DFT results

r2SCAN+U gives Ba2MnO6H6 (space group P21/c) an elastic constant (C46) of 3.3 GPa.
r2SCAN predicts that AlFe6Si (space group P4/mmm) (remark: elastically unstable) has an elastic constant (C11) of 320 GPa, an elastic constant (C12) of 13.5 GPa, an elastic constant (C13) of 132 GPa, an elastic constant (C33) of 260 GPa, an elastic constant (C44) of 96.9 GPa and an elastic constant (C66) of -8.7 GPa.
r2SCAN gives HfTa2Cr8Al (space group P3m1) an elastic constant (C11) of 356 GPa, an elastic constant (C12) of 165 GPa, an elastic constant (C13) of 170 GPa, an elastic constant (C33) of 330 GPa, an elastic constant (C44) of 75.8 GPa and an elastic constant (C14) of 3.3 GPa.
r2SCAN+U predicts that Ni3MoO4(TeO3)2 (space group P212121) has an elastic constant (C44) of 24.6 GPa, an elastic constant (C55) of 32.1 GPa and an elastic constant (C66) of 35.2 GPa.
r2SCAN gives Ag2La4S (space group C2/m) an elastic constant (C46) of 4.8 GPa.
r2SCAN predicts that ZnAu4Nb (space group P4/mmm) has an elastic constant (C11) of 187 GPa, an elastic constant (C12) of 133 GPa, an elastic constant (C13) of 146 GPa, an elastic constant (C33) of 178 GPa, an elastic constant (C44) of 54.8 GPa and an elastic constant (C66) of 40.0 GPa.
r2SCAN gives Ga3PtLa3 (space group C2/m) an elastic constant (C44) of 28.1 GPa, an elastic constant (C55) of 15.3 GPa, an elastic constant (C66) of 12.7 GPa, an elastic constant (C15) of -3.5 GPa, an elastic constant (C25) of 6.2 GPa and an elastic constant (C35) of 3.4 GPa.
r2SCAN predicts that Pd6NbSb (space group P4/mmm) has an elastic constant (C11) of 251 GPa, an elastic constant (C12) of 148 GPa, an elastic constant (C13) of 141 GPa, an elastic constant (C33) of 228 GPa, an elastic constant (C44) of 53.3 GPa and an elastic constant (C66) of 93.9 GPa.
r2SCAN+rVV10 gives Sr4SbI5 (space group C2/m) an elastic constant (C11) of 46.3 GPa, an elastic constant (C12) of 6.4 GPa, an elastic constant (C13) of 6.4 GPa, an elastic constant (C22) of 37.3 GPa, an elastic constant (C23) of 13.9 GPa and an elastic constant (C33) of 26.3 GPa.
r2SCAN+U predicts that FeBa3SbO7 (space group I4mm) has an elastic constant (C11) of 218 GPa, an elastic constant (C12) of 75.8 GPa, an elastic constant (C13) of 63.9 GPa, an elastic constant (C33) of 118 GPa, an elastic constant (C44) of 45.8 GPa and an elastic constant (C66) of 88.1 GPa.
r2SCAN predicts that RbBrO3 (space group R3m) has an elastic constant (C11) of 45.8 GPa, an elastic constant (C12) of 13.9 GPa, an elastic constant (C13) of 14.7 GPa, an elastic constant (C33) of 28.3 GPa, an elastic constant (C44) of 15.5 GPa and an elastic constant (C14) of -1.5 GPa.
r2SCAN gives Zr5YN6 (space group C2/m) an elastic constant (C11) of 443 GPa, an elastic constant (C12) of 138 GPa, an elastic constant (C13) of 156 GPa, an elastic constant (C22) of 444 GPa, an elastic constant (C23) of 161 GPa and an elastic constant (C33) of 421 GPa.
r2SCAN gives CuZn13 (space group C2/m) an elastic constant (C11) of 137 GPa, an elastic constant (C12) of 84.6 GPa, an elastic constant (C13) of 74.7 GPa, an elastic constant (C22) of 114 GPa, an elastic constant (C23) of 85.7 GPa and an elastic constant (C33) of 115 GPa.
r2SCAN gives Ca2Ba3 (space group Cmcm) an elastic constant (C44) of 6.3 GPa, an elastic constant (C55) of 6.6 GPa and an elastic constant (C66) of 7.0 GPa.
r2SCAN gives Al3Cu2Ba (space group Cmcm) an elastic constant (C11) of 131 GPa, an elastic constant (C12) of 46.2 GPa, an elastic constant (C13) of 31.6 GPa, an elastic constant (C22) of 134 GPa, an elastic constant (C23) of 46.7 GPa and an elastic constant (C33) of 163 GPa.
r2SCAN+rVV10 predicts that C2H6OS (space group P21/c) has an elastic constant (C46) of -0.9 GPa.
r2SCAN gives ZnPdHf4 (space group Cmmm) an elastic constant (C44) of 76.7 GPa, an elastic constant (C55) of 72.2 GPa and an elastic constant (C66) of 76.1 GPa.
r2SCAN gives BaCaPdSi3 (space group Fmmm) an elastic constant (C11) of 157 GPa, an elastic constant (C12) of 34.0 GPa, an elastic constant (C13) of 52.8 GPa, an elastic constant (C22) of 98.3 GPa, an elastic constant (C23) of 29.8 GPa and an elastic constant (C33) of 143 GPa.
r2SCAN gives Sr2RhO3 (space group Immm) an elastic constant (C11) of 150 GPa, an elastic constant (C12) of 56.8 GPa, an elastic constant (C13) of 57.0 GPa, an elastic constant (C22) of 346 GPa, an elastic constant (C23) of 65.3 GPa and an elastic constant (C33) of 246 GPa.
r2SCAN predicts that InAgLa6 (space group I4/mmm) has an elastic constant (C11) of 63.9 GPa, an elastic constant (C12) of 19.4 GPa, an elastic constant (C13) of 29.6 GPa, an elastic constant (C33) of 49.6 GPa, an elastic constant (C44) of 21.1 GPa and an elastic constant (C66) of 14.2 GPa.
r2SCAN predicts that MgGaF5 (space group P212121) has an elastic constant (C44) of 17.9 GPa, an elastic constant (C55) of 30.0 GPa and an elastic constant (C66) of 83.9 GPa.
r2SCAN predicts that BiLa3O7 (space group Cmcm) has an elastic constant (C44) of 75.8 GPa, an elastic constant (C55) of 62.0 GPa and an elastic constant (C66) of 62.5 GPa.
r2SCAN gives Pt2O3F2 (space group P-1) an elastic constant (C11) of 178 GPa, an elastic constant (C12) of 125 GPa, an elastic constant (C13) of 91.7 GPa, an elastic constant (C22) of 200 GPa, an elastic constant (C23) of 75.8 GPa and an elastic constant (C33) of 269 GPa.
r2SCAN gives In2ZnSr3 (space group Cmmm) an elastic constant (C11) of 60.5 GPa, an elastic constant (C12) of 5.7 GPa, an elastic constant (C13) of 21.5 GPa, an elastic constant (C22) of 62.9 GPa, an elastic constant (C23) of 20.4 GPa and an elastic constant (C33) of 46.4 GPa.
r2SCAN+U predicts that NaCaMn2H2P3O12 (space group C2/c) has an elastic constant (C11) of 138 GPa, an elastic constant (C12) of 60.3 GPa, an elastic constant (C13) of 66.4 GPa, an elastic constant (C22) of 158 GPa, an elastic constant (C23) of 54.5 GPa and an elastic constant (C33) of 133 GPa.
r2SCAN predicts that Cr3Si-type RhNb3 has an elastic constant (C11) of 404 GPa, an elastic constant (C12) of 118 GPa and an elastic constant (C44) of 70.9 GPa.
r2SCAN predicts that BaCu2P2 (space group I4/mmm) has an elastic constant (C11) of 151 GPa, an elastic constant (C12) of 21.8 GPa, an elastic constant (C13) of 57.3 GPa, an elastic constant (C33) of 81.9 GPa, an elastic constant (C44) of 47.2 GPa and an elastic constant (C66) of 31.2 GPa.
r2SCAN predicts that Sn3PdIr2Y3 (space group P-62m) has an elastic constant (C11) of 197 GPa, an elastic constant (C12) of 67.2 GPa, an elastic constant (C13) of 103 GPa, an elastic constant (C33) of 132 GPa and an elastic constant (C44) of 67.8 GPa.
r2SCAN gives Ba6Ge2O (space group P21/c) an elastic constant (C44) of 16.5 GPa, an elastic constant (C55) of 12.5 GPa, an elastic constant (C66) of 13.8 GPa, an elastic constant (C15) of 0.3 GPa, an elastic constant (C25) of 1.0 GPa and an elastic constant (C35) of -2.0 GPa.
r2SCAN+rVV10 predicts that C10H12N2NiO6S2 (space group P-1) has an elastic constant (C44) of 8.7 GPa, an elastic constant (C55) of 25.9 GPa, an elastic constant (C66) of 8.1 GPa, an elastic constant (C14) of 0.9 GPa, an elastic constant (C15) of -4.1 GPa and an elastic constant (C16) of -2.0 GPa.
r2SCAN gives silver(I) dichromate (space group C2/m) an elastic constant (C46) of 0.4 GPa.
r2SCAN+U gives Ce(CO3)F (space group P-62c) an elastic constant (C11) of 173 GPa, an elastic constant (C12) of 85.4 GPa, an elastic constant (C13) of 55.9 GPa, an elastic constant (C33) of 266 GPa and an elastic constant (C44) of 36.0 GPa.